Calculated properties

With SevenNet-0 (machine-learned potential), we obtain for ordered Sr0.75Ca0.25Cl2 in I4/mmm, #139 a unit-cell volume of 681.9 Å³ and a number of atoms in the cell of 24. With PBEsol, we obtain for BaSr2RhO5 in Immm, #71 a unit-cell volume (18 atoms) of 265.5 Å³. With r2SCAN, we obtain for Pd6Si in Cmcm, #63 a unit-cell volume (28 atoms) of 413.3 Å³. With rev-vdW-DF2, we obtain for Sn3S2Se2Te2 in P3m1, #156 a unit-cell volume of 248.3 Å³ and a number of atoms in the cell of 9.